Computed values

Ag2CuAsS4 (space group I-4), at 300 K by r²SCAN → frequency at 50% cumulative lattice thermal conductivity for 100 nm grains 35 1/cm, frequency at 90% cumulative lattice thermal conductivity for 100 nm grains 137 1/cm
Cu2HgGeSe2S2 (space group C2), at 300 K by r²SCAN → frequency at 50% cumulative lattice thermal conductivity for 100 nm grains 32 1/cm, frequency at 90% cumulative lattice thermal conductivity for 100 nm grains 90 1/cm
BaLa2ZnS5 (space group I4/mcm), at 300 K by r²SCAN → frequency at 50% cumulative lattice thermal conductivity for 100 nm grains 48 1/cm, frequency at 90% cumulative lattice thermal conductivity for 100 nm grains 152 1/cm
Zr2Pd2InBi (space group I-42d), at 300 K by r²SCAN → frequency at 50% cumulative lattice thermal conductivity for 100 nm grains 58 1/cm, frequency at 90% cumulative lattice thermal conductivity for 100 nm grains 146 1/cm
Pd7Se4 (space group P2_12_12), at 300 K by r²SCAN → frequency at 50% cumulative lattice thermal conductivity for 100 nm grains 41 1/cm, frequency at 90% cumulative lattice thermal conductivity for 100 nm grains 126 1/cm
NbO2I (space group Pnma), at 600 K by r2SCAN+rVV10 → frequency at 50% cumulative lattice thermal conductivity for 100 nm grains 86 1/cm, frequency at 90% cumulative lattice thermal conductivity for 100 nm grains 713 1/cm
Sr2Cr3O8 (space group P-1), at 600 K by r2SCAN+U → frequency at 50% cumulative lattice thermal conductivity for 100 nm grains 77 1/cm, frequency at 90% cumulative lattice thermal conductivity for 100 nm grains 255 1/cm
SrCaMgAsP (space group Cmc2_1), at 600 K by r2SCAN+rVV10 → frequency at 50% cumulative lattice thermal conductivity for 100 nm grains 59 1/cm, frequency at 90% cumulative lattice thermal conductivity for 100 nm grains 171 1/cm
CrRhBr6 (space group C2), at 300 K by r2SCAN+U+rVV10 → frequency at 50% cumulative lattice thermal conductivity for 100 nm grains 46 1/cm, frequency at 90% cumulative lattice thermal conductivity for 100 nm grains 111 1/cm
spinel CoFe2O4 (space group Fd-3m), at 600 K by r2SCAN+U → frequency at 50% cumulative lattice thermal conductivity for 100 nm grains 91 1/cm, frequency at 90% cumulative lattice thermal conductivity for 100 nm grains 245 1/cm
NaLi2LaP2 (space group P-3m1), at 600 K by r²SCAN → frequency at 50% cumulative lattice thermal conductivity for 100 nm grains 63 1/cm, frequency at 90% cumulative lattice thermal conductivity for 100 nm grains 206 1/cm
orthorhombic distrontium silicide (space group Pnma), at 600 K by r²SCAN → frequency at 50% cumulative lattice thermal conductivity for 100 nm grains 46 1/cm, frequency at 90% cumulative lattice thermal conductivity for 100 nm grains 128 1/cm
TeO3 (space group P6322), at 300 K by r²SCAN → frequency at 50% cumulative lattice thermal conductivity for 100 nm grains 134 1/cm, frequency at 90% cumulative lattice thermal conductivity for 100 nm grains 270 1/cm
AgZnInSe3 (space group Cm), at 300 K by r2SCAN+rVV10 → frequency at 50% cumulative lattice thermal conductivity for 100 nm grains 44 1/cm, frequency at 90% cumulative lattice thermal conductivity for 100 nm grains 99 1/cm
Ba3MgSb2O9 (space group P-3m1), at 600 K by r²SCAN → frequency at 50% cumulative lattice thermal conductivity for 100 nm grains 76 1/cm, frequency at 90% cumulative lattice thermal conductivity for 100 nm grains 245 1/cm
B2CS (space group I-42d), at 600 K by r²SCAN → frequency at 50% cumulative lattice thermal conductivity for 100 nm grains 289 1/cm, frequency at 90% cumulative lattice thermal conductivity for 100 nm grains 532 1/cm
scheelite-type strontium chromate(VI), at 600 K by r²SCAN → frequency at 50% cumulative lattice thermal conductivity for 100 nm grains 74 1/cm, frequency at 90% cumulative lattice thermal conductivity for 100 nm grains 388 1/cm
Cu2MgO4 (space group I4_1/amd), at 300 K by r²SCAN → frequency at 50% cumulative lattice thermal conductivity for 100 nm grains 127 1/cm, frequency at 90% cumulative lattice thermal conductivity for 100 nm grains 288 1/cm
LaGaSe2 (space group Pm), at 300 K by r2SCAN+rVV10 → frequency at 50% cumulative lattice thermal conductivity for 100 nm grains 61 1/cm, frequency at 90% cumulative lattice thermal conductivity for 100 nm grains 122 1/cm
BiGaSeO6 (space group P-31c), at 300 K by r²SCAN → frequency at 50% cumulative lattice thermal conductivity for 100 nm grains 88 1/cm, frequency at 90% cumulative lattice thermal conductivity for 100 nm grains 306 1/cm
MgRuSbO6 (space group P4_2nm), at 300 K by r²SCAN → frequency at 50% cumulative lattice thermal conductivity for 100 nm grains 111 1/cm, frequency at 90% cumulative lattice thermal conductivity for 100 nm grains 252 1/cm
MgGa2SiN4 (space group I-42m), at 600 K by r²SCAN → frequency at 50% cumulative lattice thermal conductivity for 100 nm grains 139 1/cm, frequency at 90% cumulative lattice thermal conductivity for 100 nm grains 287 1/cm
dicopper tin trisulfide (Cu2SnS3) (space group Cmc2_1), at 300 K by r²SCAN → frequency at 50% cumulative lattice thermal conductivity for 100 nm grains 51 1/cm, frequency at 90% cumulative lattice thermal conductivity for 100 nm grains 96 1/cm
Hg3Se2Cl2 (space group I2_13), at 300 K by r2SCAN+rVV10 → frequency at 50% cumulative lattice thermal conductivity for 100 nm grains 16 1/cm, frequency at 90% cumulative lattice thermal conductivity for 100 nm grains 68 1/cm